{"compound": "Ga2Au4Na", "space_group": "No. 14", "method": "r2SCAN meta-GGA", "ε_2^inter(3 eV)": 9.5, "ε_2^inter(5 eV)": 4.3}
{"compound": "PtZr5", "space_group": "No. 65", "method": "r2SCAN meta-GGA", "4d orbital population per Zr atom (occupied states)": 3.1, "occupied Zr 4d band centre relative to E_F [eV]": -1.54, "5d orbital population per Pt atom (occupied states)": 8.9, "occupied Pt 5d band centre relative to E_F [eV]": -4.04}
{"compound": "ZrTi2Co9", "space_group": "R-3m", "method": "r2SCAN meta-GGA", "net magnetization [T]": 0.83, "spin polarisation at the Fermi level [%]": -49}
{"compound": "Sc5Co2RhIn2", "space_group": "P4/mbm", "method": "r2SCAN meta-GGA", "formation enthalpy [eV/atom]": -0.45}
{"compound": "C26H18Cl6N2O2", "space_group": "No. 2", "method": "r2SCAN meta-GGA", "r2SCAN band gap before spin-orbit correction [eV]": 2.17}
{"compound": "Pt8TaZr", "space_group": "No. 65", "method": "WC", "electronic DOS in a window of about ±0.2 eV centered on the Fermi energy [states/eV per atom]": 1.027}
{"compound": "C26H42Si2", "space_group": "No. 2", "method": "r²SCAN+rVV10 shifted to the HSE06 gap", "calculated onset–gap separation (E_onset − E_gap) [eV]": 0.00, "direct absorption onset at α = 10 μm⁻¹ [eV]": 3.35, "absorption coefficient at 589 nm from direct transitions [per μm]": 0.00}
{"compound": "Ba2VB2O6", "space_group": "No. 12", "method": "r²SCAN+U", "valence-band separation E_v1 − E_v2 within the VBM spin channel [eV]": 0.05}
{"compound": "InCd2Au2CuY3", "space_group": "No. 38", "method": "r2SCAN meta-GGA", "mean Bader atomic volume of yttrium [Å^3]": 16.0, "mean Bader atomic volume of copper [Å^3]": 18.0, "mean Bader atomic volume of gold [Å^3]": 29.8, "mean Bader atomic volume of cadmium [Å^3]": 23.5, "mean Bader atomic volume of indium [Å^3]": 24.8}
{"compound": "Sc3AsS3", "space_group": "I4132", "method": "r2SCAN meta-GGA", "mass density [g/cm³]": 3.40, "cohesion energy [eV/atom]": 5.41}
{"compound": "KTbS2", "space_group": "R-3m", "system": "N on S's site", "method": "r²SCAN+rVV10 with HSE06 band edges", "luminescence band width at room temperature for capture of an electron by the defect with charge 0 [eV]": 0.47}
{"compound": "In2BSb3", "space_group": "I-4m2", "system": "Se substituting for Sb (next to 2 B), 1 in 15", "method": "r2SCAN meta-GGA", "remark": "doubtful: a label or description may not fit the structure that was computed", "average distance from the impurity site to the 2 nearest atoms [angstrom]": 2.388}
{"compound": "C22H16Cl2N6O4", "space_group": "No. 2", "method": "r²SCAN+rVV10 shifted to the HSE06 gap", "calculated onset–gap separation (E_onset − E_gap) [eV]": 0.15, "direct absorption onset at α = 10 μm⁻¹ [eV]": 2.47, "absorption coefficient at 589 nm from direct transitions [per μm]": 0.00, "theoretical maximum power conversion efficiency of a 0.5 μm thick solar cell from direct absorption [%]": 6.4}
{"compound": "monoclinic AlGaO3", "space_group": "No. 12", "system": "O_i", "method": "r²SCAN with HSE06 band edges", "(+/0) defect level above the top of the valence band [eV]": 1.27, "(+/0) defect level below the bottom of the conduction band [eV]": 3.87, "(0/2-) defect level above the top of the valence band [eV]": 3.30, "(0/2-) defect level below the bottom of the conduction band [eV]": 1.83}
{"compound": "CuAg2PS4", "space_group": "No. 82", "method": "DFT (PBEsol)", "lowest ω_opt(Γ) (< 0 if imaginary) [cm^-1]": 18.47}
{"compound": "Co5FeTi6", "space_group": "No. 65", "method": "r2SCAN meta-GGA", "3d orbital population per Ti atom (occupied states)": 2.9, "occupied Ti 3d band centre relative to E_F [eV]": -2.34, "3d orbital population per Fe atom (occupied states)": 6.9, "occupied Fe 3d band centre relative to E_F [eV]": -2.02, "3d orbital population per Co atom (occupied states)": 7.8, "occupied Co 3d band centre relative to E_F [eV]": -2.64}
{"compound": "PbZr23Sn8O64", "space_group": "P-42m", "method": "HSE06 hybrid DFT", "calculated bandgap energy [eV]": 3.87}
{"compound": "PbS3", "space_group": "No. 11", "method": "r²SCAN+rVV10 and r²SCAN", "Fröhlich α (electrons)": 0.575, "electron-polaron binding energy E_b [meV]": 13, "electron polaron mass [m_0]": 0.24, "Fröhlich electron-phonon coupling parameter for holes": 0.704, "hole polaron binding energy [meV]": 16, "hole polaron effective mass [m_0]": 0.31}
{"compound": "BeCdSe2", "space_group": "No. 122", "method": "r2SCAN meta-GGA", "remark": "signs depend on the cell's orientation", "NLO coefficient d14 [pm/V]": 15.4}
{"compound": "SnIrCa", "space_group": "No. 129", "system": "+1.5% biaxial strain parallel to (001)", "method": "r²SCAN+SOC", "calculated bandgap energy [eV]": 0.00}
{"compound": "PtRhMoW", "space_group": "No. 47", "method": "DFT-LDA", "electronic DOS in a window of about ±0.2 eV centered on the Fermi energy [states/eV per atom]": 0.680, "average Fermi velocity [10⁵ m/s]": 4.518}
{"compound": "Y6CTe3Se2", "space_group": "No. 12", "method": "r²SCAN+rVV10", "average interband ε₂ between 800 and 2500 nm": 10}
{"compound": "Sn5Ag3Ba2", "space_group": "No. 115", "method": "r2SCAN meta-GGA", "ε_2^inter(0.5 eV)": 61, "ε_2^inter(0.75 eV)": 31, "ε_2^inter(1 eV)": 32, "ε_2^inter(1.25 eV)": 21, "ε_2^inter(1.5 eV)": 26, "ε_2^inter(2 eV)": 24}
{"compound": "Ba5Mg4In", "space_group": "P4/mmm", "method": "r2SCAN meta-GGA", "5p orbital population per Ba atom (occupied states)": 6.0, "occupied Ba 5p band centre relative to E_F [eV]": -14.22, "5s orbital population per In atom (occupied states)": 1.7, "occupied In 5s band centre relative to E_F [eV]": -4.96, "5p orbital population per In atom (occupied states)": 2.8, "occupied In 5p band centre relative to E_F [eV]": -0.92}